r²SCAN run on UCm2N4 (No. 55) finished: ΔE to next VB (same spin) = 0.00 eV
r²SCAN+U run on KMn(CO3)(PO4) (No. 4) finished: ΔE to next VB (same spin) = 0.06 eV
r²SCAN+U run on K3V3O8 (No. 164) finished: ΔE to next VB (same spin) = 0.11 eV
r²SCAN+U run on Ni17O4(AsO6)2(AsO4)4 (No. 10) finished: ΔE to next VB (same spin) = 0.26 eV
r²SCAN+rVV10 run on CsHgGa2Br8 (R-3) finished: ΔE to next VB (same spin) = 1.65 eV
r²SCAN run on Ra2NdCu2NbO8 (No. 123) finished: ΔE to next VB (same spin) = 0.00 eV
r²SCAN+U run on BaFe2(P2O7)2 (No. 2) finished: ΔE to next VB (same spin) = 0.00 eV
r²SCAN+rVV10 run on Tl3Mn2PaSe6 (No. 12) finished: ΔE to next VB (same spin) = 0.00 eV
r²SCAN+U run on Rb2CuFeCl6 (No. 225) finished: ΔE to next VB (same spin) = 0.22 eV
r²SCAN run on La3O3Cl (No. 148) finished: ΔE to next VB (same spin) = 0.07 eV
r²SCAN run on alpha-MnGa2S4 finished: ΔE to next VB (same spin) = 0.00 eV
r²SCAN+U run on Rb3CrV2O8 (P-3m1) finished: ΔE to next VB (same spin) = 0.07 eV
r²SCAN+U run on MgFeAlO4 (P4122) finished: ΔE to next VB (same spin) = 0.00 eV
r²SCAN run on AgIrF7 (No. 62) finished: ΔE to next VB (same spin) = 0.00 eV
r²SCAN+rVV10 run on C4H18Cl2CuN10O2 (No. 2) finished: ΔE to next VB (same spin) = 0.78 eV
r²SCAN+U run on PaRuV2O8 (No. 65) finished: ΔE to next VB (same spin) = 0.30 eV
r²SCAN run on LiCe(BH4)3Cl (No. 217) finished: ΔE to next VB (same spin) = 0.00 eV, absolute energy difference between the majority- and minority-spin VBMs = 2.80 eV
r²SCAN run on Fe(N2H4)(PO4) (No. 56) finished: ΔE to next VB (same spin) = 0.13 eV
r²SCAN run on MnWN2 (No. 57) finished: ΔE to next VB (same spin) = 0.24 eV
r²SCAN+U run on Ce2PuO4Se (P4/mmm) finished: ΔE to next VB (same spin) = 0.08 eV
r²SCAN run on Na2CrF8 (No. 12) finished: ΔE to next VB (same spin) = 0.17 eV
r²SCAN+U+rVV10 run on Cs2Ag2MnCl6 (C2/m) finished: ΔE to next VB (same spin) = 0.19 eV
r²SCAN run on Li3CuB3O7 (No. 2) finished: ΔE to next VB (same spin) = 0.00 eV
r²SCAN+U run on FeIn2PuO8 (No. 65) finished: ΔE to next VB (same spin) = 0.13 eV